Simulation summary

AM05 run on YGaN2 (yttrium gallium nitride) (P3m1, #156) finished: volume of the conventional unit cell (Z = 2) = 117.7 Å³, volume per atom = 14.71 Å³
TM run on CoPS (Pmn21, #31) finished: conventional cell volume = 79.29 Å³, number of atoms in the cell = 6
DFT-PBEsol run on Ag2PbMo2O8 (silver lead molybdenum oxide) (R-3m, #166) finished: cell volume (hexagonal axes) = 579.5 Å³, number of atoms in the cell = 39
DFT-r2SCAN run on Ca3Sb (calcium antimonide) (P63/m, #176) finished: unit-cell volume = 284.4 Å³, number of atoms in the cell = 8